{"formula": "beta-Lu2Si2O7", "case": "selenium atom occupying an oxygen lattice site (site 3 of 3), 1 out of 28", "xc": "hybrid DFT (HSE06)", "substitutional energy [eV]": 5.12}